Computed values

Formula, Space group, System, Theory, Remark, Result, measured
γ-diindium triselenide(10-10), -, "Se termination above a half-occupied layer of Se, 2 In, a half-occupied layer of Se and Se", r²SCAN+rVV10, -, calculated surface band gap 1.14 eV, -
BaVS2O8, No. 148, -, r²SCAN+U, -, rms atomic displacement of barium per Cartesian direction at 298 K 0.095 Å; rms atomic displacement of vanadium per Cartesian direction at 298 K 0.077 Å; rms atomic displacement of sulfur per Cartesian direction at 298 K 0.077 Å; rms atomic displacement of oxygen per Cartesian direction at 298 K 0.103 Å, -
Rb2Li14Pb3O14, Immm, -, hybrid DFT (HSE06), -, calculated band gap Eg 3.4 eV, -
Hg2Zn3Te5, P-4m2, -, r²SCAN+rVV10, -, V/N 31 Å^3/atom, -
CoRu2Ag intermetallic, No. 123, cell parameters taken from CoRu2Cu, DFT-LDA, -, calculated band gap Eg 0.0 eV, -
Zr5Sb3N, No. 193, -, DFT (r2SCAN), -, ρλ along the worst axis 34.2 ×10⁻¹⁶ Ω m², -
lutetium nickel silicide LuNiSi2, No. 63, -, DFT (r2SCAN), -, shortest Ni–Si distance 2.22 Å; shortest Lu–Si distance 2.94 Å, -
ZrTi2O, Cmmm, -, DFT (r2SCAN), -, Zr 4d partial density of states at the Fermi level per eV per Zr atom 0.75; Ti 3d partial density of states at the Fermi level per eV per Ti atom 0.65; O 2p partial density of states at the Fermi level per eV per O atom 0.025, -
copper magnesium fluoride Cu2MgF6, No. 58, -, r²SCAN+U, -, abs(CQ) for Mg 5.85 MHz; highest nuclear quadrupole resonance frequency of magnesium 1.75 MHz, -
LiMo3O4(PO4)3, P-1, -, r²SCAN+U, -, ΔHf -2.2 eV atom⁻¹, -
zirconium thallium cadmium carbide Zr4TlCdC2, No. 187, -, DFT (r2SCAN), -, ΔHf -0.7 eV atom⁻¹, -
Cs2Cu3ZrF12, R-3m, -, DFT (r2SCAN), -, ΔE_hull 3 meV atom⁻¹; cohesive energy (E_coh) 4.39 eV atom⁻¹; mass per unit volume 4.26 g/cm³, -
P63mc InN(0001)A on Fm-3m Rb2TeCl6(111), -, -, r²SCAN+rVV10, -, interfacial work of separation 0.65 J/m^2; shortest distance across the interface 1.75 Å; interface dipole -0.41 eV, -
Mg3NiTi5N9, C2/m, "double counting: fixed, bands: r2scan, kelvin: 600", "r²SCAN+DMFT at 600 K with a fixed double counting, paramagnetic", -, "gap in the paramagnetic DMFT spectral function 0.0 eV; DMFT long-time local moment along one axis in the paramagnetic state, maximum over sites 0.58 Bohr magnetons; maximum root-mean-square z component of the instantaneous local moment in DMFT 1.35 Bohr magnetons", -
Sc5RhGa4 intermetallic, No. 123, -, DFT (r2SCAN), -, shortest Sc–Rh distance 2.80 Å; shortest Sc–Ga distance 2.88 Å, -
C3H18ClLaNO13P3, No. 9, -, r²SCAN+rVV10 shifted to the HSE06 gap, -, refractive index for 589 nm light polarised at an angle of 31° to the a-axis 1.61; real part of the refractive index for E ∥ b at 589 nm 1.61; RI at 589 nm (56° from the c axis) 1.63, -
ordered RbZnAs0.5P0.5, No. 187, C dopant on an As site, r²SCAN+rVV10 with HSE06 band edges, -, acceptor ionization energy (0/-) 0.14 eV; charge-state transition level (0/-) under the CBM 1.04 eV, -
LaCo2Zn intermetallic, No. 160, -, DFT (r2SCAN), -, local magnetic moment on La -0.09 Bohr magnetons; local magnetic moment on Zn -0.03 Bohr magnetons, -
bismuth scandium oxide BiScO4, No. 109, -, r²SCAN+rVV10, -, magnetic moment per atom 0.0 Bohr magnetons per atom, -
marcasite-type osmium diphosphide, -, -, LAK, -, ΔHf -0.5 eV atom⁻¹, formation enthalpy -33 kcal/mol (298 K)
barium lutetium oxide Ba3Lu4O9, No. 146, "O monovacancy, 9b position, fractional coordinates 0.0, 0.54, 0.58, optimal growth conditions for forming the defect", r²SCAN with HSE06 band edges, further charges may be stable, formation energy (EF = Eg/2) -1.05 eV, -
La2O(CN2)2, C2/c, -, DFT (r2SCAN), -, rms atomic displacement of lanthanum per Cartesian direction at 298 K 0.078 Å; rms atomic displacement of carbon per Cartesian direction at 298 K 0.089 Å; rms atomic displacement of oxygen per Cartesian direction at 298 K 0.089 Å; rms atomic displacement of nitrogen per Cartesian direction at 298 K 0.103 Å, -
Ho2Ni3Si5, Ibam, -, DFT (r2SCAN), -, V/N 15 Å^3/atom, -
C18H12BrN5O, No. 2, -, r²SCAN+rVV10, -, energy offset between the first and second valence bands 0.03 eV, -
GaCu2SmSr2O7, No. 46, -, DFT (r2SCAN), -, mh* along b 0.33 mₑ; hole effective mass along [001] 0.50 mₑ, -
C18H12N2O4Zn, No. 2, -, r²SCAN+rVV10, -, shortest H–C distance 1.08 Å; shortest C–O distance 1.25 Å; shortest N–C distance 1.34 Å; minimum C–C interatomic distance 1.38 Å; shortest Zn–O distance 2.04 Å, -
Pb3Si6C, No. 44, -, DFT (PBEsol), -, ΔHf 0.6 eV atom⁻¹, -
Cs2TlTiCl6, P-1, -, r²SCAN+U+rVV10, -, ΔE_hull 13 meV atom⁻¹; mass per unit volume 3.83 g/cm³; formation energy E_f calculated with spin–orbit coupling (SOC) -1.946 eV atom⁻¹, -
calcium bismuth oxide CaBiO3, No. 146, -, HSE06 + spin-orbit coupling, -, intrinsic thermopower at 900 K -387 uV/K, -
rock-salt TbSe, Fm-3m, -, DFT (r2SCAN), -, bare Drude plasma energy 6.63 eV; ħω of the lowest plasmon 2.77 eV; above-plasmon transparency window width 0.00 eV; LSPR quality factor −ε′/ε″ (λ = 633 nm) 3.1; solar absorptivity of the opaque material 27 %; visible light transmission (VLT) through a 10 nm film 79 %, -
film of CaAl4O7(110) on Gd3BiO3(20-1), -, -, r²SCAN+rVV10 with HSE06 band edges, 4f levels left out, hole barrier from CaAl4O7 into Gd3BiO3 -4.90 eV; electron barrier from Gd3BiO3 into CaAl4O7 0.354 eV, -
ordered Sr0.25Ca0.75HfO3, No. 6, "Ba dopant on a Ca site (site 2 of 3), sublattice concentration 1/6", DFT (r2SCAN), -, substitution energy E_sub 0.6 eV, -